DFT results

GGA-PBEsol predicts that BaCrF6 (R-3m) (-0.5% (0001) biaxial strain) has a net magnetic moment μ of 0.2 μB per atom.
r2SCAN+rVV10 gives Hf0.65Si0.22Y0.13O1.94 glass (remark: a learned potential made the glass; this method failed its lab check; its conductivities tend to be low) a κ_AF at 300 K of 0.728 W m-1 K-1 and a thermal diffusivity a (T = 300 K) of 0.308 mm²/s.
HSE gives RbPbYO3 (P2_1/m) a calculated E_g of 3.9 eV.
GGA-PBEsol predicts that SrYO2Br (I4mm) has a formation energy of -3.0 eV atom⁻¹.
r²SCAN predicts that K2SrP4O12 (I-4) (remark: signs depend on the cell's orientation) has an ionic contribution to the electro-optic coefficient r41 of 0.81 pm/V, an ionic contribution to the electro-optic coefficient r63 of 0.58 pm/V, an ionic contribution to the electro-optic coefficient r51 of -0.06 pm/V and an ionic contribution to the electro-optic coefficient r13 of 0.27 pm/V.
r2SCAN with HSE06 band edges predicts that interstitial Co in AgCoO2 (P63/mmc) (in the growth that favours it most) has a formation energy E_f of the defect with charge +1 for a Fermi level at the top of the valence band of 2.90 eV, a formation energy E_f of the defect with charge 0 for a Fermi level at the top of the valence band of 4.21 eV and a formation energy E_f of the defect with charge -1 for a Fermi level at the top of the valence band of 7.06 eV.
rVV10 gives Sn7GeAs8Se8 (P2) (remark: without LO-TO splitting) a top zone-centre optical mode of 259 cm-1.
r2SCAN with HSE06 band edges predicts that a H interstitial (H_i) in beta-Li3PO4 (under the most favorable growth conditions for the defect) has a defect formation energy E^f for a mid-gap Fermi level of 2.49 eV.
r2SCAN+rVV10 shifted to the HSE06 gap predicts that C11H10Cl2CuIN2S2 (P-1) has a 589 nm refractive index along an indicatrix axis inclined at 51° to b of 1.86, a 589 nm refractive index along an indicatrix axis inclined at 40° to b of 1.94 and a refractive index at 38° from [001] at a wavelength of 589 nm of 2.03.
r²SCAN gives CrIrPt2 (P4/mmm) an EFG tensor eigenvalue V_zz for Cr of 1.00 ×10²¹ V/m², a chromium electric field gradient (EFG) asymmetry parameter of 0.00, a magnitude of e²qQ/h at the Cr site of 3.64 MHz and a Cr NQR frequency ν_NQR (highest line) of 1.82 MHz.
r²SCAN predicts that a neutral O vacancy in YInO3 (P63cm) has a total magnetic moment difference (cell with one vacancy minus perfect cell) of 0.00 μ_B.
r²SCAN gives Lu11Ge10 (I4/mmm) a B_0 of 85 GPa.